Computed values

We ran r2SCAN meta-GGA on monoclinic Na$_2$ZnSi$_2$O$_6$ (C2/c, no. 15) and found that its electrons per atom (filled shells, Zn 3d) is 9.9, its band centre from the valence band top (filled shells, Zn 3d) is -3.75 eV, its electrons per atom (filled shells, Si 3p) is 0.9, its band centre from the valence band top (filled shells, Si 3p) is -4.29 eV, its electrons per atom (filled shells, O 2p) is 5.2 and its band centre from the valence band top (filled shells, O 2p) is -2.52 eV.
When the (011) surface plane of orthorhombic YSc$_5$In$_6$ intermetallic (Immm, no. 71) (Sc termination above In, Sc, In, Sc, In, Sc and In) is calculated with r2SCAN meta-GGA, the work function is 3.32 eV.
When MgZn3 (Pmmn) is calculated with r2SCAN meta-GGA, the resistivity times mean free path along worst axis is 13.0 ×10⁻¹⁶ Ω m².
We ran HSE06 hybrid DFT on a sodium interstitial defect complexed with substitutional boron on the silicon site in quartz (SiO$_2$) (P3$_2$21, no. 154) and found that its transition level above valence band (+1/0) is 1.04 eV and its transition level below conduction band (+1/0) is 6.75 eV.
We ran BEEF-vdW on orthorhombic CsDyCdSe$_3$ (cesium dysprosium cadmium selenide) (Cmcm, no. 63) (remark: 4f levels left out) and found that its calculated band gap is 2.12 eV. In the lab, it shows a band gap of 2.51 eV (single crystal, (001) face).
We ran r2SCAN+rVV10 on triclinic C$_{16}$H$_{12}$Cd$_3$N$_2$O$_{16}$ (P$\bar{1}$, no. 2) and found that its energy above hull is 140 meV/atom, its cohesive energy is 5.09 eV/atom and its density is 2.79 g/cm³.
When a vertical GaSe/HfNI heterostructure of monolayers is calculated with HSE06 with r2SCAN's spin-orbit shift, the calculated lower sheet's gap is 1.37 eV and the calculated upper sheet's gap is 2.98 eV.
We ran r2SCAN meta-GGA on orthorhombic MgPbAsP (I2$_1$2$_1$2$_1$, no. 24) and found that its mean electron mass is 0.06 m_e.
When trigonal RaFeOsO$_6$ (radium iron osmium oxide) (P312, no. 149) is calculated with HSE06 hybrid DFT, the sizes of the largest moments within atomic spheres (Fe) is 3.99 μB and the sizes of the largest moments within atomic spheres (Os) is 0.44 μB.
We ran r2SCAN meta-GGA on rhombohedral PaCmO$_4$ (R$\bar{3}$m, no. 166) and found that its electron mass (in the ab plane) is 3.4 m_e and its electron mass (along c) is 7.6 m_e.
We ran BEEF-vdW on tetragonal VRuCo$_2$ intermetallic (P4/mmm, no. 123) and found that its energy of formation is -0.11 eV/atom.
We ran r2SCAN+rVV10 on Cu18Zn2O15 (I41/a) and found that its shear modulus is 21 GPa and its Young's modulus is 59 GPa.